First-principles data

| crystal | symmetry | system | theory | remark | result |
|---|---|---|---|---|---|
| Cu2MgSnTe4(101) slab | I-42m | outermost layer a half layer of Mg, subsurface Te, from the bulk band edges | HSE06 | - | surface ionization energy 5.64 eV |
| Mg2Zn3S4Te | R3m | (11-20) surface, 3.9 Å film | HSE12+SOC | - | surface ionization energy 6.56 eV |
| In3Ga3STe5 | - | two-dimensional crystal | HSE06 | doubtful | ionization energy 5.66 eV |
| SrCaSn2O6(100) slab | Pmn2_1 | outermost layer SrCaO2, subsurface 2 O, from the bulk band edges | r²SCAN | - | surface ionization energy 4.73 eV |